Simulation summary

manganese tetrafluoride (space group Cmce) / HSE06 hybrid DFT / spin-alignment-induced bandgap narrowing in HSE06 0.70 eV / HSE06 band gap E$_g$ for ferromagnetic ordering 2.22 eV
CsLi$_2$FeF$_6$ (space group Imm2) / HSE06 hybrid DFT / spin-alignment-induced bandgap narrowing in HSE06 0.14 eV / HSE06 band gap E$_g$ for ferromagnetic ordering 5.33 eV
KNa$_2$CrF$_6$ (space group P4mm) / HSE06 hybrid DFT / spin-alignment-induced bandgap narrowing in HSE06 0.66 eV / HSE06 band gap E$_g$ for ferromagnetic ordering 3.48 eV
MnTaF$_6$ (space group P$\bar{1}$) / HSE06 hybrid DFT / spin-alignment-induced bandgap narrowing in HSE06 0.00 eV / HSE06 band gap E$_g$ for ferromagnetic ordering 2.11 eV
Cr(SO$_4$)F (space group I$\bar{4}$) / HSE06 hybrid DFT / spin-alignment-induced bandgap narrowing in HSE06 0.84 eV / HSE06 band gap E$_g$ for ferromagnetic ordering 3.62 eV
CsMnF5 (space group Immm) / HSE06 hybrid DFT / spin-alignment-induced bandgap narrowing in HSE06 0.85 eV / HSE06 band gap E$_g$ for ferromagnetic ordering 3.05 eV